Computed values

With r²SCAN, we obtain for TaV4W (No. 216) an average QTAIM charge of Ta of 0.52 e, an average QTAIM charge of V of 0.11 e and an average QTAIM charge of W of -0.97 e.
Calculations on BaPt2Cu3 (P6/mmm) with r²SCAN yield an average QTAIM charge of Ba of 1.27 e, an average QTAIM charge of Pt of -0.79 e and an average QTAIM charge of Cu of 0.11 e.